Calculations on AsNaO5V (P2_1/c) with r2SCAN+U yield a theoretical volume deformation potential of the minimum direct band gap of 3.17 eV, a logarithmic volume derivative of the magnetic moment of 0.28 and a K of 83.9 GPa.

With r2SCAN+U, we obtain for Ca3MnO4 (Pmmm) a theoretical volume deformation potential of the minimum direct band gap of 3.56 eV, a logarithmic volume derivative of the magnetic moment of 0.09 and a K of 126 GPa.

Calculations on As2CaSnZn (Cmc2_1) with r2SCAN yield a theoretical volume deformation potential of the minimum direct band gap of -0.59 eV and a K of 46.1 GPa.

With r2SCAN, we obtain for CaLa2TiO6 (R-3) a theoretical volume deformation potential of the minimum direct band gap of -1.12 eV and a K of 128 GPa.

Calculations on BaMgS2 (Cmcm) with r2SCAN+rVV10 yield a theoretical volume deformation potential of the minimum direct band gap of 3.85 eV and a K of 50.5 GPa.

Calculations on Al4GeS7 (Pmn21) with r2SCAN yield a theoretical volume deformation potential of the minimum direct band gap of -0.42 eV and a K of 25.8 GPa.